Simulation summary

When the La-Co-Sn compound La3Co4Sn13 [No. 223] is calculated with r2SCAN, the reflectance at a wavelength of 450 nm is 56 %, the reflectance at a wavelength of 550 nm is 61 %, the reflectance at a wavelength of 633 nm is 60 % and the reflectance at a wavelength of 650 nm is 60 %. When the (01-18) facet of ordered TbSe0.5S0.5 [No. 160] is calculated with r2SCAN, the surface formation energy is 1.01 J m⁻². When the zirconium iridium carbide Zr3IrC [No. 63] is calculated with r2SCAN, the unscreened plasma frequency is 2.95 eV, the RMS Fermi velocity is 2.72 ×10⁵ m/s, the ρλ is 17.7 ×10⁻¹⁶ Ω m², the minimum plasma frequency is 1.94 eV, the largest intraband plasma frequency is 4.17 eV and the product of resistivity and electron mean free path along the most favourable axis is 10.2 ×10⁻¹⁶ Ω m². When the Mg-Sn-Bi compound Mg2SnBi [No. 123] is calculated with r²SCAN+rVV10, the principal component of the electric field gradient at the magnesium site is 0.20 ×10²¹ V/m², the magnesium electric field gradient (EFG) asymmetry parameter is 0.33, the absolute value of the nuclear quadrupole coupling constant of magnesium is 0.941 MHz, the highest Mg NQR frequency is 0.276 MHz, the principal component of the electric field gradient at the tin site is -9.10 ×10²¹ V/m² and the tin electric field gradient (EFG) asymmetry parameter is 0.00.